DFT results

Nb2C (P-3m1) by PBEsol+DMFT => electronic heat capacity coefficient γ 2.895 mJ/(mol K²) [experiment: NbC0.5 (alloy, orthorhombic): Sommerfeld coefficient 0.839 mJ/(mol K²)]
RhAg (Pm-3m) by PBEsol+DMFT => electronic heat capacity coefficient γ 16.570 mJ/(mol K²)
CrNi5 (P-62m) by PBEsol+DMFT => electronic heat capacity coefficient γ 47.118 mJ/(mol K²)
vanadium disulfide (VS2) (R3m), uniaxial strain ∥ [1-100]: -3.6%, transverse dimensions constant by PBEsol+DMFT => electronic heat capacity coefficient γ 10.248 mJ/(mol K²)
Mo2RuNiSi2 (Ima2) by PBEsol+DMFT => electronic heat capacity coefficient γ 17.982 mJ/(mol K²)
NbW2Co4 (I4mm) by PBEsol+DMFT => electronic heat capacity coefficient γ 92.82 mJ/(mol K²)
SrPtPdGa2 (I-4m2) by PBEsol+DMFT => electronic heat capacity coefficient γ 5.725 mJ/(mol K²)
HfFe2 (Fd-3m) by PBEsol+DMFT => electronic heat capacity coefficient γ 27.822 mJ/(mol K²)